{"compound": "PtBaO2", "space_group": "Cmcm", "method": "r2SCAN", "remark": "has imaginary modes", "most imaginary phonon frequency [cm-1]": -56, "highest phonon frequency [cm-1]": 562}